First-principles data

Mg2 Nb2 O7 in P1̄, no. 2, electron transport
functional: r2SCAN with spin–orbit coupling
remark: The electrons are so heavy that they may hop rather than move in bands, which the calculation assumes
thermopower at 900 K for a doping level of 1e+18 cm⁻³: -805 uV/K
thermopower at 900 K for a doping level of 1e+19 cm⁻³: -606 uV/K
thermopower at 900 K for a doping level of 1e+20 cm⁻³: -408 uV/K
thermopower at 900 K for a doping level of 1e+21 cm⁻³: -210 uV/K

RbLi2(BH4)3 in P6222, holes
functional: HSE06 with spin–orbit coupling
thermopower at 900 K for a doping level of 1e+18 cm⁻³: 782 uV/K
thermopower at 900 K for a doping level of 1e+19 cm⁻³: 584 uV/K
thermopower at 900 K for a doping level of 1e+20 cm⁻³: 388 uV/K
thermopower at 900 K for a doping level of 1e+21 cm⁻³: 207 uV/K

ullmannite-type IrSbSe in P213, holes
functional: r2SCAN with spin–orbit coupling
thermopower at 900 K for a doping level of 1e+18 cm⁻³: 709 uV/K
thermopower at 900 K for a doping level of 1e+19 cm⁻³: 521 uV/K
thermopower at 900 K for a doping level of 1e+20 cm⁻³: 326 uV/K
thermopower at 900 K for a doping level of 1e+21 cm⁻³: 149 uV/K

Cu2 O2 Se2 Sr2 Zn1 in I4/mmm, no. 139, electron transport
functional: r2SCAN with spin–orbit coupling
thermopower at 900 K for a doping level of 1e+18 cm⁻³: -424 uV/K
thermopower at 900 K for a doping level of 1e+19 cm⁻³: -234 uV/K
thermopower at 900 K for a doping level of 1e+20 cm⁻³: -87 uV/K

Mg1 Se4 Zn3 in I4̄2m, no. 121, p-type carriers
functional: r2SCAN with spin–orbit coupling
thermopower at 900 K for a doping level of 1e+18 cm⁻³: 695 uV/K
thermopower at 900 K for a doping level of 1e+19 cm⁻³: 497 uV/K
thermopower at 900 K for a doping level of 1e+20 cm⁻³: 304 uV/K
thermopower at 900 K for a doping level of 1e+21 cm⁻³: 141 uV/K

In1 La1 O3 in P6₃/mmc, no. 194, electron transport
functional: HSE06 with spin–orbit coupling
thermopower at 900 K for a doping level of 1e+18 cm⁻³: -520 uV/K
thermopower at 900 K for a doping level of 1e+19 cm⁻³: -324 uV/K
thermopower at 900 K for a doping level of 1e+20 cm⁻³: -144 uV/K

Cs1 F3 Pb1 in R3c, no. 161, electron transport
functional: r2SCAN with spin–orbit coupling
thermopower at 900 K for a doping level of 1e+18 cm⁻³: -590 uV/K
thermopower at 900 K for a doping level of 1e+19 cm⁻³: -392 uV/K
thermopower at 900 K for a doping level of 1e+20 cm⁻³: -200 uV/K
thermopower at 900 K for a doping level of 1e+21 cm⁻³: -60 uV/K

O2 Sn1 in Pbcn, no. 60, p-type carriers
functional: r2SCAN with spin–orbit coupling
thermopower at 900 K for a doping level of 1e+18 cm⁻³: 782 uV/K
thermopower at 900 K for a doping level of 1e+19 cm⁻³: 584 uV/K
thermopower at 900 K for a doping level of 1e+20 cm⁻³: 386 uV/K
thermopower at 900 K for a doping level of 1e+21 cm⁻³: 191 uV/K

Ba2 Sb2 Zn1 in Ibam, no. 72, electron transport
functional: HSE06 with spin–orbit coupling
thermopower at 900 K for a doping level of 1e+18 cm⁻³: -9 uV/K
thermopower at 900 K for a doping level of 1e+19 cm⁻³: -356 uV/K
thermopower at 900 K for a doping level of 1e+20 cm⁻³: -273 uV/K
thermopower at 900 K for a doping level of 1e+21 cm⁻³: -116 uV/K

Ag2 Ge1 Hg1 Te4 in I4̄, no. 82, p-type carriers
functional: r2SCAN with spin–orbit coupling
remark: The undoped crystal's own electrons and holes change the coefficient by 10 μV/K or more up to 10¹⁹ per cm³ at 300 K, up to 10¹⁹ at 600 K and up to 10²⁰ at 900 K, and the second set's often at heavier doping and lower temperature too. Those values, of which some even have their sign reversed, hang on the gap, and on giving electrons and holes the same relaxation time. r2SCAN usually makes a gap too narrow. HSE06 gives these bands a gap of 0.33 eV
thermopower at 900 K for a doping level of 1e+18 cm⁻³: -43 uV/K
thermopower at 900 K for a doping level of 1e+19 cm⁻³: 9 uV/K
thermopower at 900 K for a doping level of 1e+20 cm⁻³: 189 uV/K
thermopower at 900 K for a doping level of 1e+21 cm⁻³: 92 uV/K

BaAl4O7 in C2/c, holes
functional: r2SCAN with spin–orbit coupling
thermopower at 900 K for a doping level of 1e+18 cm⁻³: 728 uV/K
thermopower at 900 K for a doping level of 1e+19 cm⁻³: 530 uV/K
thermopower at 900 K for a doping level of 1e+20 cm⁻³: 330 uV/K
thermopower at 900 K for a doping level of 1e+21 cm⁻³: 119 uV/K

Al1 Cd1 S1 Sb1 in R3m, no. 160, p-type carriers
functional: r2SCAN with spin–orbit coupling
remark: The undoped crystal's own electrons and holes change the coefficient by 10 μV/K or more up to 10¹⁸ per cm³ at 600 K and up to 10¹⁹ at 900 K, and the second set's often at heavier doping and lower temperature too. Those values hang on the gap, and on giving electrons and holes the same relaxation time. r2SCAN usually makes a gap too narrow. HSE06 gives these bands a gap of 0.83 eV
thermopower at 900 K for a doping level of 1e+18 cm⁻³: 80 uV/K
thermopower at 900 K for a doping level of 1e+19 cm⁻³: 339 uV/K
thermopower at 900 K for a doping level of 1e+20 cm⁻³: 182 uV/K
thermopower at 900 K for a doping level of 1e+21 cm⁻³: 80 uV/K

GeRuS in Pmn21, electrons
functional: r2SCAN with spin–orbit coupling
remark: The undoped crystal's own electrons and holes change the coefficient by 10 μV/K or more up to 10¹⁸ per cm³ at 600 K and up to 10¹⁹ at 900 K, and the second set's often at heavier doping and lower temperature too. Those values hang on the gap, and on giving electrons and holes the same relaxation time. r2SCAN usually makes a gap too narrow. HSE06 gives these bands a gap of 1.34 eV
thermopower at 900 K for a doping level of 1e+18 cm⁻³: -176 uV/K
thermopower at 900 K for a doping level of 1e+19 cm⁻³: -424 uV/K
thermopower at 900 K for a doping level of 1e+20 cm⁻³: -367 uV/K
thermopower at 900 K for a doping level of 1e+21 cm⁻³: -184 uV/K

stillwellite-type LaGeBO₅ in P3₁, no. 144, p-type carriers
functional: r2SCAN with spin–orbit coupling
thermopower at 900 K for a doping level of 1e+18 cm⁻³: 762 uV/K
thermopower at 900 K for a doping level of 1e+19 cm⁻³: 564 uV/K
thermopower at 900 K for a doping level of 1e+20 cm⁻³: 364 uV/K
thermopower at 900 K for a doping level of 1e+21 cm⁻³: 157 uV/K

Cs2 Pt3 S4 in Fmmm, no. 69, electron transport
functional: r2SCAN with spin–orbit coupling
thermopower at 900 K for a doping level of 1e+18 cm⁻³: -785 uV/K
thermopower at 900 K for a doping level of 1e+19 cm⁻³: -586 uV/K
thermopower at 900 K for a doping level of 1e+20 cm⁻³: -388 uV/K
thermopower at 900 K for a doping level of 1e+21 cm⁻³: -190 uV/K

B6 Mg4 O13 in I4̄3m, no. 217, p-type carriers
functional: r2SCAN with spin–orbit coupling
remark: The holes are so heavy that they may hop rather than move in bands, which the calculation assumes
thermopower at 900 K for a doping level of 1e+18 cm⁻³: 893 uV/K
thermopower at 900 K for a doping level of 1e+19 cm⁻³: 694 uV/K
thermopower at 900 K for a doping level of 1e+20 cm⁻³: 496 uV/K
thermopower at 900 K for a doping level of 1e+21 cm⁻³: 297 uV/K